Formula  Space group  Functional  Result
Rb2Ba2PI3  R-3m  r2SCAN+rVV10  volume of the conventional unit cell (hexagonal axes) 1042 Å³; number of formula units Z 3
NaLaZr₂O₆  Amm2, No. 38  MACE-MPA-0 (machine-learned potential)  volume of the unit cell (Z = 2) 292.0 Å³